formula  symmetry  functional  inverse range of the screening [Å⁻¹]
F6 Ga1 K1 Tl2  Fm-3m  a fit to the RPA's screening (on r2SCAN's bands)  1.31
chalcopyrite MgSnP2  -  a fit to the RPA's screening (on r2SCAN's bands)  1.16
Bi1 Cl6 Cs3  Fm-3m  a fit to the RPA's screening (on r2SCAN's bands)  1.15
Sr3PbI4F4  P4mm  a fit to the RPA's screening (on r2SCAN's bands)  1.25
Ag1 Se1 Tl1  P4/nmm  a fit to the RPA's screening (on r2SCAN's bands)  1.23
Cu1 P1 S3  C222  a fit to the RPA's screening (on r2SCAN's bands)  1.29
KLuP2S6  P312  a fit to the RPA's screening (on r2SCAN's bands)  1.20